Simulation summary

barium strontium niobium oxide (Ba2SrNb3O9) (P-3m1) | MACE-MPA-0 (machine-learned potential) | cell volume (Z = 1) 210.8 Å³
potassium oxide (KO2) (C2/c) | HSE06+D3 | unit cell volume (12 atoms) 209.9 Å³ | volume per atom 17.49 Å³
Co2 Ge1 Pt2 Si3 (Pm) | PBEsol | unit cell volume 106.6 Å³ | number of formula units Z 1 | volume per atom 13.32 Å³
iridium sulfide (Ir2S3) (Pbcn) | B3LYP | volume of the conventional unit cell (Z = 4) 328.6 Å³
ordered Mg0.5Cd0.25Hg0.25Se (Cm) | PET-OMAD-S (machine-learned potential) | unit-cell volume (16 atoms) 436.6 Å³
barium palladium arsenide (BaPdAs) (P-6m2) | r2SCAN+rVV10 | unit cell volume (Z = 1) 77.34 Å³ | volume per atom 25.78 Å³
C10H22N2O (C2/c) | r2SCAN+rVV10 | unit-cell volume (140 atoms) 1029 Å³
tantalum silicide (Ta2Si) (P4/nmm) | r2SCAN | cell volume V 98.64 Å³ | number of atoms in the cell 6
ordered Ta0.5Nb0.5Mo3 (P4/mmm) | PBEsol | cell volume 126.4 Å³ | number of atoms in the cell 8
CoRhZnGa intermetallic (F-43m) | r2SCAN | cell volume V 204.2 Å³ | number of atoms in the cell 16
C4Cl3CoO4Si (R3) | vdW-DF-C09 | volume of the conventional unit cell (hexagonal axes, 39 atoms) 665.1 Å³
HfZrTi2O8 (P422) | MACE-MPA-0 (machine-learned potential) | unit-cell volume 129.1 Å³ | number of formula units Z 1 | volume per atom 10.76 Å³
LaPtSi3 (Fmm2) | HSE06 | volume of the conventional unit cell 364.1 Å³ | number of atoms in the cell 20 | volume per atom 18.21 Å³
AlZr (P-6m2) | SevenNet-0 (machine-learned potential) | cell volume V (Z = 1) 40.33 Å³ | volume per atom 20.16 Å³
Cu2 Se4 Si1 Zn1 (I-42m) | PBEsol | cell volume V (16 atoms) 331.7 Å³
NbFe2 intermetallic (I4/mmm) | r2SCAN+rVV10 | volume of the conventional unit cell (Z = 2) 81.84 Å³
hexagonal-diamond Ge (P63/mmc) | PBE | unit cell volume 95.58 Å³ | number of atoms in the cell 4
Au2CdSnS3Te (Cm) | BEEF-vdW | conventional cell volume (Z = 2) 453.8 Å³
TiPt2Cu intermetallic (I4/mmm) | MACE-MPA-0 (machine-learned potential) | volume of the conventional unit cell (Z = 2) 116.3 Å³
tetragonal TlSe (I4/mcm) | r2SCAN+D3 | cell volume (16 atoms) 455.7 Å³ | volume per atom 28.48 Å³
Ca4 I2 S1 Te1 (P2/m) | r2SCAN | unit cell volume 241.1 Å³ | number of atoms in the cell 8
barium cobalt germanide (BaCoGe) (P4/nmm) | r2SCAN | cell volume V 161.6 Å³ | number of atoms in the cell 6
In2MnMoO6 (R3) | PET-OMat-S (machine-learned potential) | unit cell volume (hexagonal axes, 30 atoms) 381.8 Å³ | volume per atom 12.73 Å³
tantalum gallium oxide (TaGa2O4) (Imma) | PBEsol | conventional cell volume 385.6 Å³ | number of formula units Z 4 | volume per atom 13.77 Å³